First-principles data

According to a calculation of effective masses (r2SCAN on HSE06's structure, without spin-orbit coupling), CaPoO3 in R3c has a ⟨mh*⟩ (r²SCAN) of 0.39 m₀, a conduction-band density of states effective mass of 4.20 m₀, a minimum directional electron effective mass of 0.96 m₀, a m*e along the heaviest axis of 1.14 m₀, an energy separation to the next conduction band at the CBM of 0.16 eV and a density of states effective mass of holes mdh of 0.38 m₀.

According to PBEsol, IrRe3 in No. 194 has a room-temperature resistivity of 17 uOhm cm.

At the a test of r2SCAN+U's magnetic order (no splitting calculated) level, BrClCr in No. 109 shows an average altermagnetic spin splitting (HSE06) of 0.000 eV.

At the r2SCAN level, CTaTi in No. 156 shows a volume per atom of 13 Å³/atom.

According to PBE, body-centered cubic V (+0.75% equibiaxial strain in (110)) has an electronic DOS in a window of about ±0.2 eV centered on the Fermi energy of 1.802 states/eV per atom, an average Fermi velocity of 3.868 10⁵ m/s, a directionally averaged bare plasma frequency of 8.036 eV, a direction-averaged ρλ of 3.513 10⁻¹⁶ Ω m², a strain energy Es of 0.769 meV per atom and a mean in-plane normal stress in the tension-positive convention of 1.194 GPa. Experiment gives unstrained V (Im-3m) a plasma energy of 5.29 eV (from infrared Drude fit, optical).

According to r2SCAN, half-Heusler HfPtGe in F-43m (+1.6% uniaxial strain along [001]) has a harmonic mean of the directional hole effective masses of 0.301 m₀, a strain energy Es of 1.979 meV per atom and an axial stress under uniaxial loading (tensile positive) of 2.069 GPa.

At the r2SCAN level, CaZn2 in No. 194 shows a solar absorptance αs (flat surface) of 30 %, a −Re(ε)/Im(ε) at a wavelength of 300 nm of 0.39, a reflectance (300 nm) of 44 %, a light transmittance τv of a layer of thickness 10 nm under daylight illumination of 24 % and an absolute reflectance anisotropy between polarizations at 300 nm of 7 points.

At the HSE06 level, BaN6 in No. 166 shows a calculated minimum direct band gap of 5.27 eV.

According to r2SCAN, Fe2Si2Tb in No. 139 (remark: 4f moments left out) has a largest site-resolved magnetic moment of 2.61 μB, a magnetization of 0.75 T, a magnitude of the spin polarisation of the Fermi-level density of states of 14 % and an energetic preference for ferromagnetism over the lowest-lying alternative ordering of 37 meV per magnetic atom.

According to r2SCAN, H4MgSc in No. 166 has a volume per atom of 9 Å³/atom.

At the PBEsol level, CuIr in No. 123 shows a c-axis resistivity–mean free path product of 5.251 10⁻¹⁶ Ω m², a Poisson's ratio (Voigt–Reuss–Hill average) of 0.358, a longitudinal sound velocity vl (polycrystalline) of 4.729 km s⁻¹, a speed of sound (shear waves, polycrystal) of 2.223 km s⁻¹ and a θD from the mean sound velocity of 317.6 K.

According to r2SCAN+U, CoKO2 in No. 122 has a largest site-resolved magnetic moment of 2.74 μB, a magnetization of 0.00 T and an energetic preference for ferromagnetism over the lowest-lying alternative ordering of -305 meV per magnetic atom.

According to HSE06, K2HfO3 in Pnma has a magnetic moment per atom of 0.0 μB/atom.

At the HSE06 level, AgCuLu2Te4 in No. 10 shows a calculated minimum direct band gap of 1.49 eV.

At the PBEsol level, HfMoTi2N4 in P4mm shows a bulk modulus K of 299 GPa.

According to PBEsol, FeHg2Sc6 in No. 189 has a calculated bandgap of 0.0 eV.